Calculated properties

According to r2SCAN+rVV10, rhombohedral Bi₂Se₃ has a unit cell volume (hexagonal axes) of 436.4 Å³ and a number of formula units Z of 3. At the PET-OMat-S (machine-learned potential) level, PrSbTe (No. 129) shows a unit cell volume of 183.9 Å³ and a number of formula units Z of 2. According to DFT-r2SCAN, NiRhAl₂ intermetallic (No. 123) has a unit cell volume (4 atoms) of 50.44 Å³ and a volume per atom of 12.61 Å³. At the r2SCAN+rVV10 level, 1T-SnSe2 (P-3m1) shows a unit cell volume (3 atoms) of 79.02 Å³. At the DFT-PBEsol level, α-CsHF₂ shows a unit cell volume (Z = 4) of 287.3 Å³. At the MS2 level, CsBa2SnS4Cl (P21/c) shows a unit cell volume (Z = 4) of 1131 Å³. At the MACE-MPA-0 (machine-learned potential) level, In3AsSb2 (Imm2) shows a unit cell volume of 407.3 Å³, a number of formula units Z of 2 and a volume per atom of 33.94 Å³. At the PET-OMat-S (machine-learned potential) level, V2PdCu (P4/mmm) shows a unit cell volume (4 atoms) of 53.48 Å³. At the PET-MAD-S 1.6 (machine-learned potential) level, La₃RhZn₃Sn₂ intermetallic (No. 189) shows a unit cell volume of 218.1 Å³ and a number of atoms in the cell of 9. According to PBE+D3(BJ), beta-Si₃N₄ (No. 176) has a unit cell volume of 147.6 Å³, a number of formula units Z of 2 and a volume per atom of 10.55 Å³. According to DFT-PBEsol, TiSi₂Se₆ (No. 162) has a unit cell volume of 181.3 Å³ and a number of atoms in the cell of 9. At the DFT-r2SCAN level, YZrCu₂Ga₂ intermetallic (No. 187) shows a unit cell volume of 107.3 Å³ and a number of atoms in the cell of 6. According to r2SCAN-L, Ga₂AlP₂Sb (No. 69) has a unit cell volume (24 atoms) of 460.1 Å³ and a volume per atom of 19.17 Å³. At the r2SCAN+rVV10 level, C₁₈H₁₅Cl₃O₂ (No. 2) shows a unit cell volume of 813.2 Å³ and a number of atoms in the cell of 76. At the HISS level, TiCu₃ intermetallic (No. 221) (remark: doubtful) shows a unit cell volume of 55.47 Å³ and a number of atoms in the cell of 4. According to DFT-PBEsol, WCoNi₆ intermetallic (No. 69) has a unit cell volume of 349.2 Å³ and a number of formula units Z of 4.